r2SCAN predicts that Ca2Ag3InAl4 [P-4m2] has an E_hull of 81 meV atom⁻¹, an atomisation energy per atom of 3.22 eV atom⁻¹, an electronic DOS g(EF) of 0.43 per eV per atom, an unenhanced Sommerfeld coefficient γ of 10.1 mJ/(mol K²) and a ρ of 4.89 g/cm^3.

r2SCAN predicts that BaLa2Ni [R3m] has an E_hull of 79 meV atom⁻¹, an atomisation energy per atom of 3.72 eV atom⁻¹, an electronic DOS g(EF) of 0.91 per eV per atom, an unenhanced Sommerfeld coefficient γ of 8.60 mJ/(mol K²) and a ρ of 5.08 g/cm^3.

r2SCAN gives orthorhombic CsNp₂RhS₄ [Cmcm] an E_hull of 78 meV atom⁻¹, an atomisation energy per atom of 4.99 eV atom⁻¹, an electronic DOS g(EF) of 0.44 per eV per atom, an unenhanced Sommerfeld coefficient γ of 8.32 mJ/(mol K²), a ρ of 6.95 g/cm^3 and a formation energy with SOC of -1.618 eV atom⁻¹.

PBEsol+DMFT predicts that Rh5Co [P-3m1] (+1% biaxial strain in the (0001) plane, other dimensions held) has an electronic specific heat coefficient of 38.472 mJ/(mol K²).

r2SCAN gives LaMg2Zn2Ga2 [R-3m] an E_hull of 21 meV atom⁻¹, an atomisation energy per atom of 2.70 eV atom⁻¹, an electronic DOS g(EF) of 0.22 per eV per atom, an unenhanced Sommerfeld coefficient γ of 3.64 mJ/(mol K²) and a ρ of 5.30 g/cm^3.

r2SCAN+rVV10 gives amorphous C₇H₃ (2.425 g/cc) (remark: a learned potential made the glass; the glass is under strong stress) a vibrational entropy S_vib at 300 K of 0.473 k_B per atom and a zero-point energy of 218 meV atom⁻¹.

PBEsol+DMFT predicts that monoclinic iron monosilicide (FeSi) [P2₁/c] (-0.8% strain applied along the [100] axis) has an electronic specific heat coefficient of 9.876 mJ/(mol K²). Experiment gives FeSi (cubic, P213) a Sommerfeld coefficient of 5.1 mJ/(mol K²) (linear term below 0.1 K, from defect-induced carriers).

r2SCAN predicts that ScCu4ZnAl2 [R-3m] has an E_hull of 90 meV atom⁻¹, an atomisation energy per atom of 3.78 eV atom⁻¹, an electronic DOS g(EF) of 0.44 per eV per atom, an unenhanced Sommerfeld coefficient γ of 8.32 mJ/(mol K²) and a ρ of 6.22 g/cm^3.

r2SCAN, harmonic predicts that SrPbGeO4 [P212121] has an upper-to-lower edge frequency ratio of the lowest phonon band gap (r2SCAN, 1 if no gap) of 1.09, a zero-point energy (ZPE) calculated with r2SCAN of 56.7 meV atom⁻¹ and an entropy of lattice vibrations at 298 K at the r2SCAN level of 182.0 J/(mol K).

r2SCAN+U+rVV10 gives triclinic CaCl₆Cu₂K [P-1] an E_hull of 94 meV atom⁻¹, an electronic DOS g(EF) of 0.78 per eV per atom, an unenhanced Sommerfeld coefficient γ of 18.3 mJ/(mol K²) and a ρ of 2.54 g/cm^3.

r2SCAN predicts that orthorhombic BaF₅Rh [P2₁2₁2₁] has a Cv (T = 50 K) of 36.4 J/(mol K), a Cv (T = 100 K) of 79.1 J/(mol K), a Cv (T = 200 K) of 126.0 J/(mol K), a Cv (T = 298 K) of 147.0 J/(mol K), a Cv (T = 600 K) of 166.6 J/(mol K) and a Cv (T = 1000 K) of 171.5 J/(mol K).

PBEsol+DMFT predicts that the (0 0 1) surface plane of orthorhombic C₄OTi₅ [Immm] (slab thickness = 15.2 Å) has an electronic specific heat coefficient of 7.89 mJ/(mol K²).

r2SCAN predicts that tetragonal Au₉CuMn₂ [P4/mmm] has an E_hull of 39 meV atom⁻¹, an atomisation energy per atom of 3.57 eV atom⁻¹, an electronic DOS g(EF) of 0.35 per eV per atom, an unenhanced Sommerfeld coefficient γ of 10.0 mJ/(mol K²), a ρ of 16.08 g/cm^3 and a formation energy with SOC of -0.149 eV atom⁻¹.

r2SCAN predicts that orthorhombic iron tetraboride (FeB4) [Pnnm] has an αV/3 (300 K) of 5.647 ×10⁻⁶ K⁻¹, a Grüneisen constant γ at 300 K of 1.375, a CP(T = 300 K) of 73.90 J/(mol K) and a standard entropy at 298.15 K of 47.140 J/(mol K).

r2SCAN, harmonic gives orthorhombic CoNiY [Imma] an upper-to-lower edge frequency ratio of the lowest phonon band gap (r2SCAN, 1 if no gap) of 1, a zero-point energy (ZPE) calculated with r2SCAN of 29.4 meV atom⁻¹ and an entropy of lattice vibrations at 298 K at the r2SCAN level of 101.7 J/(mol K).

r2SCAN+U gives monoclinic O₅PVZn [C2/c] a Cv (T = 50 K) of 24.8 J/(mol K), a Cv (T = 100 K) of 57.6 J/(mol K), a Cv (T = 200 K) of 106.4 J/(mol K), a Cv (T = 298 K) of 136.0 J/(mol K), a Cv (T = 600 K) of 176.0 J/(mol K) and a Cv (T = 1000 K) of 189.6 J/(mol K).

PBEsol+DMFT predicts that Co2AlIn [P-3m1] has an electronic specific heat coefficient of 12.816 mJ/(mol K²).

PBEsol+DMFT gives monoclinic CoIr₂Ni [C2/m] an electronic specific heat coefficient of 33.404 mJ/(mol K²).

r2SCAN+rVV10 predicts that BaSb2S4 [P21/c] has a phonon entropy Sph(50 K) of 39.9 J/(mol K), a phonon entropy Sph(100 K) of 100.8 J/(mol K), a phonon entropy Sph(200 K) of 194.6 J/(mol K), a phonon entropy Sph(298 K) of 257.6 J/(mol K), a phonon entropy Sph(600 K) of 375.2 J/(mol K) and a phonon entropy Sph(1000 K) of 463.4 J/(mol K).

PBEsol+DMFT predicts that the (0 0 1) surface plane of orthorhombic CrIr₂ [Cmcm] (slab thickness = 4.2 Å) has an electronic specific heat coefficient of 14.850 mJ/(mol K²).

r2SCAN+U gives rhombohedral Ag₂NiO₂ [R-3m] a phonon entropy Sph(50 K) of 15.5 J/(mol K), a phonon entropy Sph(100 K) of 49.0 J/(mol K), a phonon entropy Sph(200 K) of 106.5 J/(mol K), a phonon entropy Sph(298 K) of 149.0 J/(mol K), a phonon entropy Sph(600 K) of 231.0 J/(mol K) and a phonon entropy Sph(1000 K) of 293.5 J/(mol K).

harmonic phonons (r2SCAN+U, with PBEsol+U's Born charges) predicts that tetragonal chromium(II,III) oxide (Cr3O4) [I4₁/amd] has a ratio of upper to lower edge of the lowest phonon band gap (r2SCAN+U, 1 if no gap) of 1, a zero-point vibrational energy (ZPVE) calculated with r2SCAN+U of 72.3 meV atom⁻¹, a vibrational entropy at 298 K (r2SCAN+U) of 112.0 J/(mol K) and a harmonic lattice specific heat at T = 298 K at the r²SCAN+U level of 128.8 J/(mol K).

r2SCAN predicts that monoclinic La₄RhSn [C2/c] has an E_hull of 94 meV atom⁻¹, an atomisation energy per atom of 4.68 eV atom⁻¹, an electronic DOS g(EF) of 0.79 per eV per atom, an unenhanced Sommerfeld coefficient γ of 11.22 mJ/(mol K²), a ρ of 6.77 g/cm^3 and a formation energy with SOC of -0.606 eV atom⁻¹.

r2SCAN+rVV10 gives LaYSe2 [R-3m] an E_hull of 0.0 meV atom⁻¹, an atomisation energy per atom of 5.66 eV atom⁻¹, an electronic DOS g(EF) of 0.52 per eV per atom, an unenhanced Sommerfeld coefficient γ of 4.88 mJ/(mol K²) and a ρ of 6.22 g/cm^3.